| Crystal | Space group | Case | Theory | Result |
|---|---|---|---|---|
| ZrPt$_{8}$ | #139 | - | PET-MAD corrected by r2SCAN, by thermodynamic integration | DFT-corrected MLIP melting temperature 1593 K; heat of fusion by a potential corrected by DFT 200.7 kJ/mol; ΔV/V on melting (DFT-corrected MLIP) 6.5 % |
| NaCu3F6 | Cmmm | - | r2SCAN | E_above_hull 53 meV atom⁻¹; atomization energy per atom 3.73 eV/atom; DOS(E$_{F}$) 0.44 per eV per atom; bare electronic specific heat coefficient γ 10.4 mJ/(mol K²); density 4.44 g cm⁻³ |
| Ca$_{2}$Mn$_{3}$O$_{8}$ | #12 | - | r2SCAN+U | constant-volume heat capacity (Cv, 50 K) 17 J/(mol K); constant-volume heat capacity (Cv, 100 K) 69 J/(mol K); constant-volume heat capacity (Cv, 200 K) 174 J/(mol K); constant-volume heat capacity (Cv, 298 K) 235 J/(mol K); constant-volume heat capacity (Cv, 600 K) 296 J/(mol K); constant-volume heat capacity (Cv, 1000 K) 313 J/(mol K) |
| TeSO$_{4}$ | #9 | - | r2SCAN | constant-volume heat capacity (Cv, 50 K) 27.0 J/(mol K); constant-volume heat capacity (Cv, 100 K) 54.0 J/(mol K); constant-volume heat capacity (Cv, 200 K) 88.8 J/(mol K); constant-volume heat capacity (Cv, 298 K) 109.2 J/(mol K); constant-volume heat capacity (Cv, 600 K) 135.0 J/(mol K); constant-volume heat capacity (Cv, 1000 K) 144.0 J/(mol K) |
| NbAl$_{6}$ | #12 | -1.6% uniaxial strain along [001] | PBEsol+DMFT | electronic specific-heat coefficient γ 8.253 mJ/(mol K²) |
| Mg$_{4}$AgGa$_{2}$ | #65 | - | r2SCAN | E_above_hull 63 meV atom⁻¹; atomization energy per atom 2.31 eV/atom; DOS(E$_{F}$) 0.30 per eV per atom; bare electronic specific heat coefficient γ 5.04 mJ/(mol K²); density 4.09 g cm⁻³ |
| Fe$_{2}$P | #140 | - | PBEsol+DMFT | electronic specific-heat coefficient γ 36.87 mJ/(mol K²) |
| CaO$_{2}$ | #15 | - | r2SCAN | constant-volume heat capacity (Cv, 50 K) 5.4 J/(mol K); constant-volume heat capacity (Cv, 100 K) 24.3 J/(mol K); constant-volume heat capacity (Cv, 200 K) 49.5 J/(mol K); constant-volume heat capacity (Cv, 298 K) 59.7 J/(mol K); constant-volume heat capacity (Cv, 600 K) 69.9 J/(mol K); constant-volume heat capacity (Cv, 1000 K) 72.9 J/(mol K) |